tetragonal VNi7Sb2As2 [I4/mmm, #139] by r²SCAN -> states at the Fermi level per eV per atom of its element (V 3d) 1.10, states at the Fermi level per eV per atom of its element (Ni 3d) 0.48, states at the Fermi level per eV per atom of its element (Sb 5s) 0.080, states at the Fermi level per eV per atom of its element (Sb 5p) 0.34, states at the Fermi level per eV per atom of its element (As 4s) 0.021, states at the Fermi level per eV per atom of its element (As 4p) 0.51
MnAl6Si2 [P-62m] by r²SCAN -> states at the Fermi level per eV per atom of its element (Mn 3d) 0.82, states at the Fermi level per eV per atom of its element (Al 3p) 0.12, states at the Fermi level per eV per atom of its element (Si 3p) 0.22